Computed values

Calculations on ordered Cd₀.₂₅Zn₀.₇₅Se (P4̄3m, #215) with a thermal average over PBEsol's bands (fitted to HSE06's) yield an electron conductivity mass m*_c from the HSE06 band structure of 0.136 m_0.
Calculations on 2H-WS2 (P63/mmc) (carriers: both) with a thermal average over PBEsol's bands (fitted to HSE06's, with spin-orbit coupling) yield an electron conductivity mass m*_c from the HSE06 band structure of 0.564 m_0.
With a thermal average over PBEsol's bands (fitted to HSE06's), we obtain for ordered Sc₀.₂₅Al₀.₇₅N (Cm, #8) an electron conductivity mass m*_c from the HSE06 band structure of 0.328 m_0.